Within Boltzmann equation in r2SCAN, with Zn's mass set to 24.3, BeZnSi2P4 [I-4] (temperature: 300, grain: 20, mass of: Zn, mass: 24.3) is found to have a mean lattice thermal conductivity in grains of 20 nm at 300 K by the Boltzmann equation in r2SCAN, with one element's mass changed of 8.36 W/(m K).